| compound | symmetry | functional | remark | B/G | longitudinal sound velocity [km s⁻¹] | transverse elastic wave velocity vt [km s⁻¹] | average sound velocity [km s⁻¹] | Debye temperature [K] | minimal lattice thermal conductivity (k_min) [W m-1 K-1] |
|---|---|---|---|---|---|---|---|---|---|
| WCo₂Pt | No. 119 | DFT-r2SCAN | metallic, and in good metals electrons carry most of the heat | 2.14 | 5.10 | 2.74 | 3.06 | 387 | 1.1 |